Calculated properties

According to DFT (r2SCAN), Hf4Al3C6 (hafnium aluminum carbide) (P63/mmc) has a volume of the unit cell (Z = 2) of 311.2 Å³.
At the DFT-PBE level, ordered Ta0.5Nb0.5N (Pmc21) shows a unit cell volume (8 atoms) of 104.2 Å³.
At the DFT-PBEsol level, SnSiO4 (I41/amd) (remark: doubtful) shows a cell volume V of 256.9 Å³ and a number of formula units Z of 4.
At the PBE+D3(BJ) level, As4P3I3 (Cm) shows a unit-cell volume (Z = 2) of 525.7 Å³.
According to vdW-DF-cx, CsNiCl3 (cesium nickel chloride) (P63/mmc) has a cell volume of 255.6 Å³ and a number of formula units Z of 2.
At the DFT (r2SCAN) level, Rb2MgZnAu2Te4 (C222) shows a unit-cell volume of 680.1 Å³ and a number of formula units Z of 2.
At the DFT-PBEsol level, BaSc2O4 (barium scandium oxide) (Fd-3m) shows a cell volume of 826.6 Å³ and a number of atoms in the cell of 56.
According to PET-OMat-S (machine-learned potential), Mo3RuNi2Si3 (molybdenum ruthenium nickel silicide) (P3m1) has a unit cell volume (Z = 1) of 136.5 Å³.
At the MACE-MPA-0 (machine-learned potential) level, Cs4IrO4 (cesium iridium oxide) (C2/m) shows a volume of the unit cell of 470.7 Å³ and a number of formula units Z of 2.
At the MACE-MPA-0 (machine-learned potential) level, Co2NiPd5 intermetallic (P2/m) shows a unit cell volume of 111.8 Å³ and a number of atoms in the cell of 8.
At the r²SCAN+rVV10 level, AuS (I41/a) shows a volume of the unit cell of 638.4 Å³, a number of formula units Z of 16 and a volume per atom of 19.95 Å³.
According to DFT-PBEsol, TiMo2SnS8 (titanium molybdenum tin sulfide) (C2/m) has a conventional cell volume (24 atoms) of 469.0 Å³.